With r²SCAN+rVV10, we obtain for C6H12N2O5S (#2) an energy above hull of 134 meV/atom, a cohesive energy of 4.44 eV/atom and a density of 1.74 g/cm³.
Calculations on Sr3CuSb2O9 (#12) with r²SCAN+U yield an energy above hull of 43 meV/atom, a density of 6.17 g/cm³ and a formation energy with spin-orbit coupling of -2.264 eV/atom.
Calculations on LiC3O3N3H3Cl (R3m) with r²SCAN+rVV10 yield an energy above hull of 0.0 meV/atom, a cohesive energy of 4.92 eV/atom and a density of 1.81 g/cm³.
Calculations on scandium gallium vanadium oxide (Sc2GaVO6) (#146) with r²SCAN+U yield an energy above hull of 52 meV/atom and a density of 4.74 g/cm³.
Calculations on nickel vanadium fluoride (NiV2F12) (#2) with r²SCAN+U+rVV10 yield an energy above hull of 0.0 meV/atom and a density of 3.63 g/cm³.
Calculations on Te2SO7 (#31) with r²SCAN+rVV10 yield an energy above hull of 16 meV/atom, a cohesive energy of 4.05 eV/atom, a density of 4.85 g/cm³ and a formation energy with spin-orbit coupling of -1.238 eV/atom. Measurements on it find a density of 4.61 g/cm³ (calculated from X-ray cell).
Calculations on C16H11Cl2CuN3O2 (#2) with r²SCAN+rVV10 yield an energy above hull of 270 meV/atom, a cohesive energy of 5.18 eV/atom and a density of 1.85 g/cm³.
Calculations on strontium palladium fluoride (SrPd4F12) (#204) with r2SCAN yield an energy above hull of 55 meV/atom, a cohesive energy of 3.60 eV/atom and a density of 4.68 g/cm³.
With r²SCAN+U, we obtain for CeCoO3 (Cmcm) an energy above hull of 145 meV/atom and a density of 7.06 g/cm³.
With r²SCAN+rVV10, we obtain for Sr2ZnSbN (#11) an energy above hull of 0.0 meV/atom, a cohesive energy of 3.58 eV/atom, a density of 5.08 g/cm³ and a formation energy with spin-orbit coupling of -0.945 eV/atom.
With r2SCAN, we obtain for Eu2Be2GeO7 (P-421m) an energy above hull of 0.0 meV/atom, a cohesive energy of 5.80 eV/atom and a density of 6.17 g/cm³.
Calculations on Sc6TeO12 (#148) with r2SCAN yield an energy above hull of 0.0 meV/atom, a cohesive energy of 6.52 eV/atom, a density of 4.53 g/cm³ and a formation energy with spin-orbit coupling of -3.327 eV/atom.
With r2SCAN, we obtain for calcium silver fluoride (Ca2Ag2F7) (#12) an energy above hull of 149 meV/atom, a cohesive energy of 4.20 eV/atom and a density of 3.46 g/cm³.
Calculations on C3H2F3N3S (P21/c) with r²SCAN+rVV10 yield an energy above hull of 232 meV/atom, a cohesive energy of 4.56 eV/atom and a density of 1.95 g/cm³.
With r²SCAN+rVV10, we obtain for sodium osmium chloride (Na2OsCl6) (#148) an energy above hull of 18 meV/atom, a cohesive energy of 3.41 eV/atom, a density of 3.53 g/cm³ and a formation energy with spin-orbit coupling of -1.337 eV/atom. When Na2OsCl6 (phase not stated) is measured, the formation enthalpy is -1237.6 kJ/mol.
Calculations on Ba3BiSb (P21/c) with r²SCAN+rVV10 yield an energy above hull of 36 meV/atom, a cohesive energy of 3.61 eV/atom, a density of 5.47 g/cm³ and a formation energy with spin-orbit coupling of -1.196 eV/atom.